Simulation summary

## LuCuSi (P63/mmc), (0001) surface, ending in half a plane of Lu over CuSi
r²SCAN results
tensile surface stress averaged over directions: -0.1 N/m

## YIrAl (Pnma), (101) surface, ending in YIr over Y
r²SCAN results
tensile surface stress averaged over directions: 2.0 N/m

## CoPd2Se2 (Ibam), (010) surface, ending in Se over Pd
r²SCAN results
tensile surface stress averaged over directions: 1.7 N/m

## Ni₂Fe (C2/m, no. 12), (001) surface, top layer a half-occupied layer of Ni, then Fe
r²SCAN results
tensile surface stress averaged over directions: 1.9 N/m

## Ni₂SrSb₂ (I4/mmm, no. 139), (103) surface, top layer Ni, then Sb
r²SCAN results
tensile surface stress averaged over directions: 0.6 N/m

## RuTiBaO₆ (P312, no. 149), (0001) surface, top layer a half-occupied layer of Ba, then 3 O
r²SCAN results
tensile surface stress averaged over directions: -0.4 N/m

## alpha-molybdenum digermanide, (100) surface, top layer Ge, then Ge and 2 Mo
r²SCAN results
tensile surface stress averaged over directions: 1.6 N/m

## K₂Te₃ (potassium tritelluride) (Pnma, no. 62), (210) surface, top layer KTe, then Te
r²SCAN+rVV10 results
tensile surface stress averaged over directions: 0.4 N/m

## CaO₂ (calcium peroxide) (C2/c, no. 15), (10-1) surface, top layer O, then Ca
r²SCAN results
tensile surface stress averaged over directions: 1.5 N/m

## AgMg₁₁La (C2/m, no. 12), (001) surface, top layer a half-occupied layer of MgAg, then 2 Mg
r²SCAN results
tensile surface stress averaged over directions: 0.4 N/m

## PbTe2 (Pa-3), (100) surface, ending in Te over Pb
r²SCAN+rVV10 results
tensile surface stress averaged over directions: 0.4 N/m

## Co₆Ti₂B (Fm-3m, no. 225), (110) surface, top layer 2 Co, then Ti₂Co₂B
r²SCAN results
tensile surface stress averaged over directions: 2.4 N/m

## Ga₄InCuSe₈ (P-42m, no. 111), (103) surface, top layer a half-occupied layer of CuIn, then 2 Se
r²SCAN+rVV10 results
tensile surface stress averaged over directions: 0.2 N/m

## CdC12N2H10Br2 (P-1), (1-11) surface, ending in 2 H over CdC12N2H6Br2
r²SCAN+rVV10 results
tensile surface stress averaged over directions: 0.2 N/m

## PdCs₂Sb₂ (Cmcm, no. 63), (110) surface, top layer Cs, then Sb and Cs
r²SCAN+rVV10 results
tensile surface stress averaged over directions: 0.3 N/m

## Tl₂Ba (P6₃/mmc, no. 194), (10-10) surface, top layer a half-occupied layer of Ba, then Tl
r²SCAN results
tensile surface stress averaged over directions: 0.9 N/m

## TbMnSi (P4/nmm), (103) surface, ending in Si over Tb, Mn and Si
r²SCAN results
tensile surface stress averaged over directions: 0.8 N/m